First-principles data

| formula | space group | case | lab value | theory | remark | result |
|---|---|---|---|---|---|---|
| Mg2B2O5 | P-1 | at 600 K | - | r²SCAN | - | lattice contribution to the thermal conductivity parallel to a 5.9 W/(m K); phonon thermal conductivity along b 5.4 W/(m K); phonon thermal conductivity parallel to c 5.2 W/(m K) |
| CuTaS3 | Pnma | at 600 K | - | r²SCAN | - | lattice contribution to the thermal conductivity parallel to a 1.8 W/(m K); phonon thermal conductivity along b 7.0 W/(m K); phonon thermal conductivity parallel to c 1.9 W/(m K) |
| Ga-1212 (Cu2GaO7Sr2Y) | - | absolute temperature 600 K | - | r²SCAN | - | lattice contribution to the thermal conductivity parallel to a 1.3 W/(m K); phonon thermal conductivity along b 1.9 W/(m K); phonon thermal conductivity parallel to c 2.2 W/(m K) |
| AlCuP2S6 | R3 | absolute temperature 300 K | - | r²SCAN+rVV10 | - | phonon thermal conductivity 4.9 W/(m K); monoisotopic lattice thermal conductivity 4.9 W/(m K); lattice thermal conductivity at a crystallite size of 100 nm 2.8 W/(m K); lattice thermal diffusivity 2.8 mm²/s; isochoric heat capacity per unit volume 1.76 MJ/(m³ K); mode-heat-capacity-weighted average anharmonic linewidth as a percentage of frequency 1.9 |
| InV(PO4)2 | C2/m | at 300 K | - | r²SCAN+U | - | phonon thermal conductivity 11 W/(m K); monoisotopic lattice thermal conductivity 11 W/(m K); lattice thermal conductivity at a crystallite size of 100 nm 6.6 W/(m K); lattice thermal diffusivity 4.5 mm²/s; isochoric heat capacity per unit volume 2.35 MJ/(m³ K); mode-heat-capacity-weighted average anharmonic linewidth as a percentage of frequency 1.3 |
| Cl3Re | R-3m | absolute temperature 300 K | - | r²SCAN+rVV10 | - | phonon thermal conductivity 0.90 W/(m K); monoisotopic lattice thermal conductivity 0.91 W/(m K); lattice thermal conductivity at a crystallite size of 100 nm 0.69 W/(m K); lattice thermal diffusivity 0.61 mm²/s; isochoric heat capacity per unit volume 1.47 MJ/(m³ K); mode-heat-capacity-weighted average anharmonic linewidth as a percentage of frequency 1.6 |
| Ba2Cu2O5 | Pna2_1 | absolute temperature 300 K | - | r²SCAN | - | phonon thermal conductivity 2.4 W/(m K); monoisotopic lattice thermal conductivity 2.4 W/(m K); lattice thermal conductivity at a crystallite size of 100 nm 1.7 W/(m K); lattice thermal diffusivity 1.2 mm²/s; isochoric heat capacity per unit volume 1.98 MJ/(m³ K); mode-heat-capacity-weighted average anharmonic linewidth as a percentage of frequency 2.2 |
| Sr2YBiO6 | P21/c | at 300 K | - | r²SCAN | - | lattice contribution to the thermal conductivity parallel to a 3.5 W/(m K); phonon thermal conductivity along b 3.3 W/(m K); phonon thermal conductivity parallel to c 3.6 W/(m K) |
| InSe3 | P1 | absolute temperature 600 K | - | r²SCAN+rVV10 | - | lattice contribution to the thermal conductivity parallel to a 1.1 W/(m K); phonon thermal conductivity along b 0.40 W/(m K); phonon thermal conductivity parallel to c 0.57 W/(m K) |
| Ba3Ir2O9 | R-3c | absolute temperature 600 K | - | r²SCAN | - | lattice contribution to the thermal conductivity parallel to a 1.1 W/(m K); phonon thermal conductivity along b 1.1 W/(m K); phonon thermal conductivity parallel to c 1.1 W/(m K) |
| C15 Co2Nb | Fd-3m | absolute temperature 600 K | - | r²SCAN | metallic, and in good metals electrons carry most of the heat; the lattice part leaves out scattering by electrons, so may be too high | phonon thermal conductivity 8.6 W/(m K); monoisotopic lattice thermal conductivity 8.6 W/(m K); lattice thermal conductivity at a crystallite size of 100 nm 6.9 W/(m K); lattice thermal diffusivity 2.7 mm²/s; isochoric heat capacity per unit volume 3.13 MJ/(m³ K); mode-heat-capacity-weighted average anharmonic linewidth as a percentage of frequency 1.0 |
| F2HMn2O3P | Pnma | absolute temperature 600 K | - | r²SCAN+U | - | lattice contribution to the thermal conductivity parallel to a 1.9 W/(m K); phonon thermal conductivity along b 2.2 W/(m K); phonon thermal conductivity parallel to c 1.8 W/(m K) |
| BaSn(BO3)2 | R-3 | at 300 K | thermal conductivity = 5.3 W/(m K) (dolomite type, ceramic) | r²SCAN | - | phonon thermal conductivity 4.3 W/(m K); monoisotopic lattice thermal conductivity 4.3 W/(m K); lattice thermal conductivity at a crystallite size of 100 nm 3.1 W/(m K); lattice thermal diffusivity 2.1 mm²/s; isochoric heat capacity per unit volume 2.08 MJ/(m³ K); mode-heat-capacity-weighted average anharmonic linewidth as a percentage of frequency 2.3 |
| Mn3PSe8 | R-3m | at 300 K | - | r²SCAN+rVV10 | - | phonon thermal conductivity 15 W/(m K); monoisotopic lattice thermal conductivity 15 W/(m K); lattice thermal conductivity at a crystallite size of 100 nm 8.0 W/(m K); lattice thermal diffusivity 8.1 mm²/s; isochoric heat capacity per unit volume 1.81 MJ/(m³ K); mode-heat-capacity-weighted average anharmonic linewidth as a percentage of frequency 0.81 |
| ordered BaTe0.75S0.25 | Pmmm | absolute temperature 300 K | - | r²SCAN+rVV10 | - | phonon thermal conductivity 2.1 W/(m K); monoisotopic lattice thermal conductivity 2.1 W/(m K); lattice thermal conductivity at a crystallite size of 100 nm 1.5 W/(m K); lattice thermal diffusivity 2.1 mm²/s; isochoric heat capacity per unit volume 1.00 MJ/(m³ K); mode-heat-capacity-weighted average anharmonic linewidth as a percentage of frequency 5.4 |
| ZnNi9O10 | P-1 | at 600 K | - | r²SCAN+U | - | phonon thermal conductivity 9.6 W/(m K); monoisotopic lattice thermal conductivity 9.7 W/(m K); lattice thermal conductivity at a crystallite size of 100 nm 6.8 W/(m K); lattice thermal diffusivity 2.3 mm²/s; isochoric heat capacity per unit volume 4.26 MJ/(m³ K); mode-heat-capacity-weighted average anharmonic linewidth as a percentage of frequency 4.2 |
| Mn2O8P2Sr | R-3 | absolute temperature 300 K | - | r²SCAN+U | - | lattice contribution to the thermal conductivity parallel to a 1.6 W/(m K); phonon thermal conductivity along b 1.6 W/(m K); phonon thermal conductivity parallel to c 1.3 W/(m K) |
| Zn2CoTeO6 | C2/c | at 600 K | - | r²SCAN+U | - | lattice contribution to the thermal conductivity parallel to a 3.9 W/(m K); phonon thermal conductivity along b 5.5 W/(m K); phonon thermal conductivity parallel to c 6.3 W/(m K) |
| BaIn2P2 | P6_3/mmc | absolute temperature 600 K | - | r²SCAN+rVV10 | - | lattice contribution to the thermal conductivity parallel to a 3.9 W/(m K); phonon thermal conductivity along b 3.9 W/(m K); phonon thermal conductivity parallel to c 2.5 W/(m K) |
| CrTaO4 | I41md | at 600 K | - | r²SCAN+U | - | lattice contribution to the thermal conductivity parallel to a 6.7 W/(m K); phonon thermal conductivity along b 6.7 W/(m K); phonon thermal conductivity parallel to c 7.8 W/(m K) |
| tetragonal OPd | - | absolute temperature 600 K | - | r²SCAN | - | lattice contribution to the thermal conductivity parallel to a 37 W/(m K); phonon thermal conductivity along b 37 W/(m K); phonon thermal conductivity parallel to c 36 W/(m K) |
| Ba6SSe2Te3 | C2/m | absolute temperature 600 K | - | r²SCAN+rVV10 | - | lattice contribution to the thermal conductivity parallel to a 2.0 W/(m K); phonon thermal conductivity along b 1.9 W/(m K); phonon thermal conductivity parallel to c 1.9 W/(m K) |
| InS | C2/m | absolute temperature 600 K | - | r²SCAN+rVV10 | - | phonon thermal conductivity 2.5 W/(m K); monoisotopic lattice thermal conductivity 2.5 W/(m K); lattice thermal conductivity at a crystallite size of 100 nm 1.9 W/(m K); lattice thermal diffusivity 1.5 mm²/s; isochoric heat capacity per unit volume 1.73 MJ/(m³ K); mode-heat-capacity-weighted average anharmonic linewidth as a percentage of frequency 4.6 |
| FSSm | P4/nmm | absolute temperature 300 K | - | r²SCAN | - | phonon thermal conductivity 5.5 W/(m K); monoisotopic lattice thermal conductivity 5.6 W/(m K); lattice thermal conductivity at a crystallite size of 100 nm 3.8 W/(m K); lattice thermal diffusivity 2.5 mm²/s; isochoric heat capacity per unit volume 2.18 MJ/(m³ K); mode-heat-capacity-weighted average anharmonic linewidth as a percentage of frequency 2.2 |
| Tl2CaO2 | R-3m | at 300 K | - | r²SCAN+rVV10 | - | phonon thermal conductivity 4.0 W/(m K); monoisotopic lattice thermal conductivity 4.0 W/(m K); lattice thermal conductivity at a crystallite size of 100 nm 3.3 W/(m K); lattice thermal diffusivity 2.0 mm²/s; isochoric heat capacity per unit volume 1.99 MJ/(m³ K); mode-heat-capacity-weighted average anharmonic linewidth as a percentage of frequency 3.2 |
| Cu2NaO2 | Pnma | absolute temperature 300 K | - | r²SCAN | - | phonon thermal conductivity 8.7 W/(m K); monoisotopic lattice thermal conductivity 8.9 W/(m K); lattice thermal conductivity at a crystallite size of 100 nm 6.0 W/(m K); lattice thermal diffusivity 3.0 mm²/s; isochoric heat capacity per unit volume 2.90 MJ/(m³ K); mode-heat-capacity-weighted average anharmonic linewidth as a percentage of frequency 1.6 |
| SrFe2O4 | P21/m | at 300 K | - | r²SCAN+U | - | phonon thermal conductivity 7.4 W/(m K); monoisotopic lattice thermal conductivity 7.4 W/(m K); lattice thermal conductivity at a crystallite size of 100 nm 4.7 W/(m K); lattice thermal diffusivity 2.8 mm²/s; isochoric heat capacity per unit volume 2.66 MJ/(m³ K); mode-heat-capacity-weighted average anharmonic linewidth as a percentage of frequency 2.4 |
| SiSe2 | P21/c | at 600 K | - | r²SCAN+rVV10 | - | lattice contribution to the thermal conductivity parallel to a 0.49 W/(m K); phonon thermal conductivity along b 1.3 W/(m K); phonon thermal conductivity parallel to c 2.0 W/(m K) |
| CaFe2O12Si4 | C2 | absolute temperature 600 K | - | r²SCAN+U | - | phonon thermal conductivity 3.2 W/(m K); monoisotopic lattice thermal conductivity 3.2 W/(m K); lattice thermal conductivity at a crystallite size of 100 nm 2.7 W/(m K); lattice thermal diffusivity 0.99 mm²/s; isochoric heat capacity per unit volume 3.18 MJ/(m³ K); mode-heat-capacity-weighted average anharmonic linewidth as a percentage of frequency 3.1 |
| CuGd2RbSe4 | Cmcm | absolute temperature 300 K | - | r²SCAN+rVV10 | - | lattice contribution to the thermal conductivity parallel to a 3.3 W/(m K); phonon thermal conductivity along b 1.7 W/(m K); phonon thermal conductivity parallel to c 1.8 W/(m K) |
| BaO6SiTe | P312 | absolute temperature 300 K | - | r²SCAN | - | lattice contribution to the thermal conductivity parallel to a 11 W/(m K); phonon thermal conductivity along b 11 W/(m K); phonon thermal conductivity parallel to c 4.9 W/(m K) |
| Al2SSe2 | C2/m | absolute temperature 600 K | - | r²SCAN+rVV10 | - | phonon thermal conductivity 2.6 W/(m K); monoisotopic lattice thermal conductivity 2.6 W/(m K); lattice thermal conductivity at a crystallite size of 100 nm 2.0 W/(m K); lattice thermal diffusivity 1.4 mm²/s; isochoric heat capacity per unit volume 1.77 MJ/(m³ K); mode-heat-capacity-weighted average anharmonic linewidth as a percentage of frequency 6.8 |